With DFT-r2SCAN, we obtain for DyZr3N2 (space group Amm2) a ρ_calc of 7.57 g cm⁻³, an energy relative to competing phases of 81 meV per atom and a D(EF) of 0.65 per eV per atom.